With MS-B86bl, we obtain for tetragonal CaPt2AlSn (space group P4/nmm) a ΔE_f of -0.88 eV/atom.